Simulation summary

formula; symmetry; functional; modulus of rigidity (G) [GPa]; Young's modulus [GPa]
LaAsO; Cmcm; r²SCAN; 39; 100